When rhombohedral BiTlF6 (space group R-3) is calculated with DFT (PBEsol) (remark: doubtful), the unit cell volume (hexagonal axes) is 464.8 Å³ and the number of formula units Z is 3. When orthorhombic YCrB4 (space group Cmmm) is calculated with DFT (PBE), the unit cell volume (Z = 4) is 234.5 Å³. When tetragonal BaBe4As3 (space group P4/mmm) is calculated with DFT (r2SCAN), the unit cell volume is 139.0 Å³ and the number of formula units Z is 1. When tetragonal Ni4GeSi (space group P4/mmm) is calculated with MACE-MPA-0 (machine-learned potential) (remark: doubtful: it relaxed to a cell whose proportions differ from the given one's by over 8%), the unit cell volume (6 atoms) is 78.89 Å³ and the volume per atom is 13.15 Å³. We ran rev-vdW-DF2 on triclinic TiTaSe4 (space group P-1) and found that its unit cell volume (6 atoms) is 130.4 Å³. When Ti2MoNi (space group P4/mmm) is calculated with SevenNet-0 (machine-learned potential), the unit cell volume is 59.44 Å³ and the number of atoms in the cell is 4. When hexagonal Ti6AuAs2 (space group P-62m) is calculated with hybrid DFT (HSE06), the unit cell volume is 147.1 Å³ and the number of atoms in the cell is 9. When rhombohedral Eu4Be3Si3F2 (space group R3m) is calculated with DFT (r2SCAN), the unit cell volume (hexagonal axes) is 676.1 Å³ and the number of atoms in the cell is 36. When orthorhombic BOF (space group Pmn21) is calculated with DFT (r2SCAN), the unit cell volume is 54.36 Å³ and the number of atoms in the cell is 6. When trigonal V3Se2Te4 (space group P3m1) is calculated with r2SCAN+D3(BJ), the unit cell volume (Z = 1) is 220.9 Å³. We ran SevenNet-0 (machine-learned potential) on orthorhombic VPSe (space group Immm) and found that its unit cell volume (Z = 4) is 183.8 Å³. When orthorhombic BaAg2SnS4 (space group I222) is calculated with BLYP, the unit cell volume is 457.0 Å³, the number of formula units Z is 2 and the volume per atom is 28.56 Å³. We ran DFT (PBE) on hexagonal PdSe (space group P63/mmc) and found that its unit cell volume (Z = 2) is 74.95 Å³. We ran r2SCAN+rVV10 on orthorhombic Ba2BiNbO6 (space group Amm2) and found that its unit cell volume (Z = 2) is 332.5 Å³ and its volume per atom is 16.62 Å³. When trigonal InGa3P4 (space group P3m1) is calculated with DFT (r2SCAN), the unit cell volume is 172.6 Å³, the number of formula units Z is 1 and the volume per atom is 21.57 Å³. We ran DFT (LDA) on monoclinic Ga6Se7 (space group P21/m) and found that its unit cell volume (Z = 2) is 539.1 Å³. When orthorhombic Cs2MgCoAg2S4 (space group C222) is calculated with DFT (PBEsol), the unit cell volume is 504.6 Å³ and the number of formula units Z is 2. When orthorhombic ScPdAs (space group Pnma) is calculated with PET-OMat-S (machine-learned potential), the unit cell volume (12 atoms) is 207.9 Å³. We ran MACE-MPA-0+D3(BJ) (machine-learned potential) on zinc-blende ZnO and found that its unit cell volume (8 atoms) is 97.28 Å³. When monoclinic RbCdFeBr5 (space group C2/c) is calculated with r2SCAN+U+rVV10, the unit cell volume is 1034 Å³, the number of formula units Z is 4 and the volume per atom is 32.30 Å³. When tetragonal Li2PbGeS4 (space group I-42m) is calculated with hybrid DFT (HSE06), the unit cell volume (Z = 2) is 333.1 Å³ and the volume per atom is 20.82 Å³. When orthorhombic CaB2Te4 (space group Cccm) is calculated with DFT (LDA), the unit cell volume is 707.0 Å³, the number of atoms in the cell is 28 and the volume per atom is 25.25 Å³. When orthorhombic Sc2WO5 (space group Pmm2) is calculated with DFT (r2SCAN), the unit cell volume (8 atoms) is 101.7 Å³ and the volume per atom is 12.71 Å³. When tetragonal Pt5Au (space group P4/mmm) is calculated with hybrid DFT (HSE06), the unit cell volume is 93.26 Å³ and the number of formula units Z is 1. When Ni3Be2Si2 (space group R3m) is calculated with DFT (r2SCAN), the unit cell volume (hexagonal axes) is 221.1 Å³, the number of atoms in the cell is 21 and the volume per atom is 10.53 Å³. When tetragonal Pb7Bi3O2 (space group I4/mmm) is calculated with hybrid DFT (HSE06), the unit cell volume (Z = 2) is 676.9 Å³. We ran DFT (PBEsol) on hexagonal close-packed Ti and found that its unit cell volume (2 atoms) is 33.27 Å³ and its volume per atom is 16.63 Å³. We ran SevenNet-l3i5 (machine-learned potential) on HfZr3S8 (space group I-42m) and found that its unit cell volume is 508.4 Å³ and its number of atoms in the cell is 24. When trigonal Fe5Si (space group P-3m1) is calculated with MACE-MPA-0 (machine-learned potential), the unit cell volume (Z = 1) is 68.68 Å³. We ran SevenNet-0 (machine-learned potential) on orthorhombic BAl4NAs4 (space group Imm2) and found that its unit cell volume is 373.3 Å³ and its number of atoms in the cell is 20. We ran SOGGA11 on hexagonal Ti6ZnBi2 (space group P-62m) and found that its unit cell volume is 177.7 Å³ and its number of atoms in the cell is 9. When orthorhombic NbW2Pt2Al4 (space group C222) is calculated with DFT (PBEsol), the unit cell volume is 276.7 Å³ and the number of formula units Z is 2.